Computed values

When tetraarsenic pentasulfide (As4S5) in P21/m is calculated with the RPA on formation and cohesion (on r²SCAN's orbitals), the RPA-calculated E_form is -0.18 eV/atom.
In the lab, Mg2Ge (Fm-3m) shows a formation enthalpy of -115 kJ/mol (298 K, derived from thermodynamic data). When Ni2In-type magnesium germanide is calculated with the RPA on formation and cohesion (on r²SCAN's orbitals), the RPA-calculated E_form is -0.14 eV/atom and the E_coh (RPA) is 2.34 eV/atom.
Experiment gives SiP (Cmc21) a formation enthalpy of -0.321 eV/atom (298 K). We ran the RPA on formation and cohesion (on r²SCAN's orbitals) on silicon phosphide (SiP) in P63/mmc and found that its RPA-calculated E_form is -0.17 eV/atom and its E_coh (RPA) is 4.07 eV/atom.
When Ba1 O3 Ta1 in P63/mmc is calculated with the RPA on formation and cohesion (on r²SCAN's orbitals), the RPA-calculated E_form is -3.03 eV/atom and the E_coh (RPA) is 6.48 eV/atom.
When Hf1 Nb3 in Fm-3m is calculated with the RPA on formation and cohesion (on r²SCAN's orbitals), the RPA-calculated E_form is 0.08 eV/atom and the E_coh (RPA) is 6.73 eV/atom.